DFT results

cubic copper monosulfide in F-43m, cubic
functional: r2SCAN
unit cell volume (8 atoms): 137.9 Å³

rhombohedral Al3GaLu4O12 in R3, rhombohedral
functional: MACE-MPA-0 (machine-learned potential)
unit cell volume (hexagonal axes): 677.9 Å³
number of atoms in the cell: 60
volume per atom: 11.30 Å³

K4CdAs2 in R-3m
functional: PBEsol
unit cell volume (hexagonal axes): 787.8 Å³
number of atoms in the cell: 21

TiRh in P4/mmm
functional: LAK
unit cell volume (2 atoms): 30.62 Å³
volume per atom: 15.31 Å³

tetragonal BaIn3Mg in I-4m2, tetragonal
functional: SevenNet-0 (machine-learned potential)
unit cell volume: 306.1 Å³
number of formula units Z: 2

orthorhombic Ac2FeN3 in Immm, orthorhombic
functional: r2SCAN
unit cell volume: 197.2 Å³
number of atoms in the cell: 12

BSeS in P-1
functional: r2SCAN+rVV10
unit cell volume: 135.4 Å³
number of atoms in the cell: 6

monoclinic CsCu3I4 in P2, monoclinic
functional: r2SCAN+rVV10
unit cell volume: 278.6 Å³
number of formula units Z: 1

B3 aluminum antimonide
functional: PBE
unit cell volume: 242.0 Å³
number of formula units Z: 4

tetragonal AlNSc2Zr in P4/mmm, tetragonal
functional: LDA
unit cell volume: 81.76 Å³
number of atoms in the cell: 5

Ag2CdZn3Al2S8 in P1
functional: r2SCAN
unit cell volume: 337.6 Å³
number of formula units Z: 1

orthorhombic GeNi2Si in Pmc21, orthorhombic
functional: PET-OMat-S (machine-learned potential)
unit cell volume: 103.1 Å³
number of formula units Z: 2
volume per atom: 12.89 Å³

trigonal CaCsI6La in P312, trigonal
functional: r2SCAN+SOC
unit cell volume: 488.6 Å³
number of atoms in the cell: 9

trigonal Se3TeZr2 in P3m1, trigonal
functional: r2SCAN+rVV10
unit cell volume (6 atoms): 162.2 Å³

trigonal C2Nb3Sn2Ti in P3m1, trigonal
functional: TM
unit cell volume (Z = 1): 122.8 Å³
volume per atom: 15.35 Å³

α-calcium borohydride in Fddd, orthorhombic
functional: r2SCAN
unit cell volume (Z = 8): 834.2 Å³
volume per atom: 9.480 Å³

rhombohedral Ga2O6Sr3 in R-3c, rhombohedral
functional: r2SCAN
unit cell volume (hexagonal axes): 1028 Å³
number of formula units Z: 6

zinc blende gallium antimonide
functional: LDA
unit cell volume (Z = 4): 220.9 Å³

tetragonal Ge5Na in P-421m, tetragonal
functional: MACE-MPA-0 (machine-learned potential)
unit cell volume: 262.1 Å³
number of atoms in the cell: 12

orthorhombic AlAs2HfZr5 in Amm2, orthorhombic
functional: PBEsol
unit cell volume: 353.8 Å³
number of atoms in the cell: 18

Ruddlesden-Popper Ba2O4Zr in I4/mmm, tetragonal
functional: AM05
unit cell volume (14 atoms): 233.5 Å³

Rh2SnGe in P21/c
functional: r2SCAN
unit cell volume: 269.9 Å³
number of formula units Z: 4

orthorhombic HInS2 in Pmn21, orthorhombic
functional: r2SCAN
unit cell volume: 158.9 Å³
number of formula units Z: 2

tetragonal Cd2Pb3S5 in I4/mmm, tetragonal
functional: HSE06
unit cell volume: 485.6 Å³
number of formula units Z: 2
volume per atom: 24.28 Å³